## CoCu₄In₇ (space group Cmm2)
DFT-PBEsol results
net moment: 0.09 μB per atom